DFT results

Compound, Symmetry, System, Functional, Remark, Result
IrSc₂BiO₈, "Cmmm, no. 65", -, r²SCAN, -, "rms displacement of Ir along the a axis at 298 K 0.056 Å; Ir rms displacement from equilibrium along b, ⟨u_b²⟩^(1/2), at 298 K 0.051 Å; root mean square atomic displacement (Ir, ∥ c, 298 K) 0.045 Å; rms displacement of O along the a axis at 298 K 0.083 Å; O rms displacement from equilibrium along b, ⟨u_b²⟩^(1/2), at 298 K 0.086 Å; root mean square atomic displacement (O, ∥ c, 298 K) 0.069 Å"
spinel Mg₂SiO₄, -, -3% uniaxial strain along [111], PBEsol+D3(BJ), -, energy difference ΔE with respect to the unstrained lattice 8.439 meV per atom; uniaxial stress σ (positive in tension) -9.518 GPa
V₂O₉Se₂, "P2₁/c, no. 14", -, r²SCAN, -, convex hull distance ΔE_hull 0.0 meV per atom; atomisation energy per atom 4.75 eV per atom; theoretical density 3.85 g cm⁻³
IrWO6, P21/c, -, r²SCAN, -, "rms displacement of O along the a axis at 298 K 0.080 Å; O rms displacement from equilibrium along b, ⟨u_b²⟩^(1/2), at 298 K 0.080 Å; root mean square atomic displacement (O, ∥ c, 298 K) 0.082 Å"
BaIrF6, R-3, "(10-10) surface, ending in F over half a plane of F and F", r²SCAN, -, occupied surface-state level above the bulk VBM 0.28 eV; isotropic surface stress f (tensile positive) 0.5 N/m
AlNb₃Ti₄, "P4/mmm, no. 123", -, r²SCAN, "The state that began with all its spins parallel has lost its moments, and lies 20 meV per spin above this order in r2SCAN, which is far less than parallel spins do in the model. So its spins don't follow the model, and none of these values can be relied on", Néel temperature T_N 481 K; mean-field transition temperature T_MF 589 K; Weiss temperature -340 K; magnon bandwidth W 320 meV; fastest spin-wave speed 93 km s⁻¹
GaAuU, "P6₃/mmc, no. 194", -, r²SCAN, -, heat of formation -0.47 eV per atom
Rh₇Cr, "Fm3̄m, no. 225", "neutral antisite rhodium on the chromium sublattice (Rh_Cr), 32-atom cell, Rh-rich", GGA-PBEsol, -, defect formation energy 0.05 eV
AuSrSb, "P6₃/mmc, no. 194", -, r2SCAN+rVV10, "metallic, and in good metals electrons carry most of the heat", B/G 1.75; v_l 3.53 km s⁻¹; sound velocity v_T (shear mode) 2.01 km s⁻¹; average acoustic velocity 2.23 km s⁻¹; θ_D 220 K; minimum lattice thermal conductivity 0.46 W m-1 K-1
CeSi, "Pnma, no. 62", -, rMS-RPBEl, -, density of states N(E) averaged over approximately E_F ± 0.2 eV 2.227 states/eV per atom; electron spin polarization in an energy window around E_F 55.60 %; maximum local spin moment 0.722 Bohr magnetons
C₁₀H₈N₂O₂, "C2/c, no. 15", -, r2SCAN + spin-orbit coupling, -, SOC-corrected r2SCAN band gap 2.91 eV
Hf₃Sc, "Imm2, no. 44", -, r²SCAN, -, λ_dip (reflectance) 690 nm; dip reflectance 48 %
ordered In₁.₅Al₀.₅O₃, "R3̄, no. 148", -, r²SCAN, -, dimensionless Fröhlich coupling strength for electrons 1.06; polaron binding energy for electrons 81 meV; effective mass of the electron polaron 0.30 m₀; Fröhlich polaron coupling constant for holes 4.67; stabilisation energy of the hole polaron 376 meV
CuIn5Se8, P-42m, -, r2SCAN+rVV10, -, rms atomic displacement of copper per Cartesian direction at 298 K 0.158 Å; rms atomic displacement of indium per Cartesian direction at 298 K 0.119 Å; rms atomic displacement of selenium per Cartesian direction at 298 K 0.119 Å
TiNBr/In2Se3-oct heterobilayer, -, -, r2SCAN+rVV10 with HSE06 band edges, this method failed a lab check: barrier for holes, valence band step from the top layer to the bottom layer 0.0393 eV
CoMgCuO₃, "Cm, no. 8", -, r2SCAN+U, the magnetic order is undecided, maximum atomic magnetic moment μ_max 2.57 Bohr magnetons; magnetization 0.40 T; E(lowest non-FM order) − E(FM) -73 meV per magnetic atom
CoTaGe, "F4̄3m, no. 216", -, r²SCAN, -, effective LO phonon energy ħω_LO 43 meV
RuMnCr₂, "P4mm, no. 99", -, r²SCAN, -, V_zz(Mn) -0.08 ×10²¹ V/m²; η of the EFG at Mn 0.00; Mn NQCC (absolute value) 0.671 MHz; max. NQR freq. (Mn) 0.201 MHz; V_zz(Ru) -3.77 ×10²¹ V/m²; η of the EFG at Ru 0.00
UCe₄S₅, "I4/m, no. 87", -, HSE06, -, calculated VBM–CBM gap 0.00 eV
AgNa₃Ge, "Cmcm, no. 63", -, HSE06, -, calculated VBM–CBM gap 0.00 eV
SnZnTeO₆, "P321, no. 150", holes, r2SCAN + spin-orbit coupling, "The holes are so heavy that they may hop rather than move in bands, which the calculation assumes", thermopower S with 1e+18 carriers/cm³ at 300 K 757 μV K⁻¹; thermopower S with 1e+19 carriers/cm³ at 300 K 559 μV K⁻¹; thermopower S with 1e+20 carriers/cm³ at 300 K 363 μV K⁻¹; thermopower S with 1e+21 carriers/cm³ at 300 K 180 μV K⁻¹
Au₂LaSrSb₂, "P3̄m1, no. 164", -, r²SCAN, -, resistivity ρ at 300 K 177.2 μΩ cm
Ga₃Mn₅, "Cmmm, no. 65", -, PBEsol+DMFT at 600 K with a fixed double counting, -, "minimum of the magnetic-ion character at the VBM and at the CBM (DMFT, 0 if gapless or if the gap is set by a wide band) 0.00 %; average long-lived magnetic moment of the Mn atoms from DMFT 3.06 Bohr magnetons"
Cu2AuF8, C2/m, -, r2SCAN+U+rVV10, -, average volume per atom 12.9 Å^3/atom
TlMnAs3S6, P31c, -, r²SCAN, -, V_zz(Tl) 0.66 ×10²¹ V/m²; η of the EFG at Tl 0.03; V_zz(Mn) -1.35 ×10²¹ V/m²; η of the EFG at Mn 0.00; Mn NQCC (absolute value) 10.8 MHz; max. NQR freq. (Mn) 3.24 MHz
Ca2YGa6, -, "(10-10) film, about 13 Å thick ({11-20} on the underlying hexagonal axes), with Sr for the outermost Ca", GGA-PBEsol, -, density of states N(E) averaged over approximately E_F ± 0.2 eV 0.557 states/eV per atom
Ba2LaSbO6, R-3, "(01-12) surface, ending in O over 2 Ba, from the bulk band edges", r²SCAN, -, surface electron affinity -0.64 eV
AlNaI₄ (100) surface, "I4̄, no. 82", 7.1 Å film, GGA-PBEsol, -, surface electron affinity 2.59 eV
Sn₃In, "I4̄2d, no. 122", -, r2SCAN+rVV10, -, theoretical density 7.14 g cm⁻³; decomposition energy (negative if stable) 94 meV per atom; atomisation energy per atom 3.13 eV per atom; density of states at the Fermi level 0.49 per eV per atom
Al₂Au₅Sr, "Immm, no. 71", -, r²SCAN, -, shortest Au–Al bond length 2.49 Å; shortest Sr–Au bond length 3.35 Å
Ti2TaSb, P4/mmm, -, SevenNet-0 (machine-learned potential), without LO-TO splitting, ω_max(Γ) 203 cm-1
stannite-type ZnCu₂GeTe₄, -, -0.75% uniaxial strain along [100], GGA-PBEsol, -, lowest optical-branch frequency at the BZ center (negative for an imaginary mode) 51.08 cm-1